In$_2$Al$_2$As$_2$SbP (Pm) by PBE → cell volume V 217.5 Å³, number of atoms in the cell 8, volume per atom 27.18 Å³
BaNbMnBi$_2$ (I$\bar{4}$m2) by PBEsol → cell volume V (10 atoms) 270.1 Å³
Ca2Ag4Zn3Ga (P-4m2) by r2SCAN → cell volume V (10 atoms) 203.0 Å³
Ta2NbMo3 (P4/mmm) by LAK → cell volume V (Z = 1) 104.7 Å³
Li$_2$MnFeAs$_2$O$_8$ (Pmc2$_1$) by CHGNet 0.3.0 (machine-learned potential) (remark: not the ground state) → cell volume V (28 atoms) 333.9 Å³
NiZnAsBr (P3m1) by r²SCAN+rVV10 → cell volume V (Z = 2) 148.2 Å³
C4H8N3O4As (P1) by rVV10 → cell volume V 194.0 Å³, number of atoms in the cell 20
Ga4AlN5 (Imm2) by HSE06 → cell volume V 223.4 Å³, number of formula units Z 2
La$_5$YMg$_2$ (I4/mmm) by r2SCAN → cell volume V 541.6 Å³, number of formula units Z 2, volume per atom 33.85 Å³
Ta$_2$O$_3$ (P4/m) by r²SCAN+rVV10 → cell volume V (15 atoms) 179.4 Å³
Zr$_3$Co$_3$Ge$_2$Si (P$\bar{6}$) by SevenNet-0 (machine-learned potential) → cell volume V (9 atoms) 138.9 Å³, volume per atom 15.43 Å³
Na$_2$Sr$_2$Ti$_4$VSi$_2$O$_{16}$(PO$_4$) (C2) by r2SCAN → cell volume V 769.9 Å³, number of atoms in the cell 64
BiInF$_6$ (R$\bar{3}$) by SevenNet-l3i5 (machine-learned potential) (remark: doubtful: it relaxed to a cell whose proportions differ from the given one's by over 8%) → cell volume V (hexagonal axes) 456.5 Å³, number of atoms in the cell 24, volume per atom 19.02 Å³
Ir2Sn3Bi3 (R-3) by r2SCAN → cell volume V (hexagonal axes, 48 atoms) 1320 Å³
MgHgZn$_2$S$_4$ (I$\bar{4}$2m) by MACE-MPA-0 (machine-learned potential) → cell volume V 359.8 Å³, number of atoms in the cell 16
PbH$_2$ (P4$_2$/mnm) by PET-MAD-S 1.6 (machine-learned potential) (remark: doubtful: it relaxed to a cell whose proportions differ from the given one's by over 8%) → cell volume V 97.51 Å³, number of formula units Z 2
Cd$_2$SnSiAs$_4$ (I$\bar{4}$2m) by MACE-MPA-0 (machine-learned potential) → cell volume V (16 atoms) 434.1 Å³
La$_6$B$_2$C$_3$Br$_3$ (P2/m) by r2SCAN → cell volume V (14 atoms) 328.3 Å³
Ba2GaWO6 (R-3m) by r²SCAN+U → cell volume V (hexagonal axes) 823.8 Å³, number of atoms in the cell 60
MgCd$_4$S$_3$Te$_2$ (Cm) by r2SCAN → cell volume V 575.7 Å³, number of formula units Z 2, volume per atom 28.79 Å³
Ta2VC3 (Immm) by r2SCAN → cell volume V (12 atoms) 125.9 Å³
InAl$_3$P$_2$Sb$_2$ (R3m) by PBEsol → cell volume V (hexagonal axes, 24 atoms) 622.1 Å³, volume per atom 25.92 Å³
Cs$_2$SnGeCl$_6$ (P4/mmm) by PBEsol → cell volume V 309.9 Å³, number of formula units Z 1
La$_2$Si$_2$O$_7$ (C2/m) by PBEsol → cell volume V (22 atoms) 320.0 Å³
Ta$_{14}$Te$_7$Se$_{19}$ (R3) by r²SCAN+rVV10 → cell volume V (hexagonal axes) 2830 Å³, number of formula units Z 3
SiS2 (I41/a) by HSE06 → cell volume V 724.8 Å³, number of atoms in the cell 24
Ga$_4$SnSe$_7$ (Pc) by r²SCAN+D3 (remark: D3 may have made this false) → cell volume V 635.3 Å³, number of atoms in the cell 24
Ta2NbW13 (Amm2) by r2SCAN → cell volume V 521.0 Å³, number of formula units Z 2
rock-salt BaTe by rVV10 → cell volume V (Z = 4) 352.3 Å³
Zr$_3$Ru$_4$Ga (C2/m) by PET-MAD-S 1.6 (machine-learned potential) → cell volume V 262.2 Å³, number of atoms in the cell 16
TaIrCoAl (P4mm) by r2SCAN → cell volume V 54.55 Å³, number of atoms in the cell 4, volume per atom 13.64 Å³
L12 Fe$_3$Ga by HSE06 → cell volume V (4 atoms) 50.79 Å³, volume per atom 12.70 Å³